{"compound": "O1-NiO2", "system": "+1.5% axial strain in the [1-100] direction", "method": "r2SCAN+D3(BJ)", "mean transverse normal strain [%]": -0.429}
{"compound": "TaW2SnS8", "space_group": "P3m1, No. 156", "system": "+2% axial strain in the [11-20] direction", "method": "r2SCAN+D3(BJ)", "mean transverse normal strain [%]": -0.407}